Calculated properties

r2SCAN with HSE06 band edges predicts that K-site Dy (Dy(K)) in tetragonal potassium borohydride has a full width at half maximum of the emission band at 300 K for hole capture at charge +1 of 0.58 eV. r2SCAN+rVV10 with HSE06 band edges predicts that Cd-site Cr (Cr(Cd)) in ordered CdSe0.5S0.5 (#156) (Wyckoff site 1b, x = 1/3, y = 2/3, z = 0.48) has a full width at half maximum of the emission band at 300 K for hole capture at charge 0 of 0.30 eV. r2SCAN+rVV10 with HSE06 band edges predicts that Sn-site Sb (Sb(Sn)) in SnBeAg2Se4 (#82) has a full width at half maximum of the emission band at 300 K for hole capture at charge 0 of 0.26 eV. r2SCAN with HSE06 band edges predicts that O-site Cl (Cl(O)) in orthorhombic yttrium cobaltite (8d: 0.2, 0.55, 0.69) has a full width at half maximum of the emission band at 300 K for hole capture at charge 0 of 0.32 eV. HSE06 predicts that Ni on Ga's site in β-Ga2O3 (C2/m) (site 4i at 0.34 0 0.19) has a luminescence band width at 300 K for capture of an electron by the defect with charge 0 of 0.72 eV. r2SCAN with HSE06 band edges predicts that Y-site B (B(Y)) in bixbyite yttria (on the 8a site, fractional coordinates 0, 0, 0) (remark: further charges may be stable) has a luminescence band width at 300 K for capture of an electron by the defect with charge +1 of 0.64 eV. HSE06 gives N-site B (B(N)) in α-silicon nitride (on the 2a site, fractional coordinates 0, 0, 0.29) a full width at half maximum of the emission band at 300 K for hole capture at charge -1 of 0.77 eV. r2SCAN with HSE06 band edges gives Ti-site Pm (Pm(Ti)) in TiGeO4 (#14) (remark: further charges may be stable) a luminescence band width at 300 K for capture of an electron by the defect with charge 0 of 0.70 eV.